Simulation summary

We ran r²SCAN+U shifted to the HSE06 gap on trigonal B2 F8 In1 Mn1 (P3̄m1) and found that its optical absorption edge at 10 μm⁻¹ (direct transitions only) is 1.55 eV and its η_max of an ideal 0.5 μm thick solar cell (direct transitions only) is 11.3 %.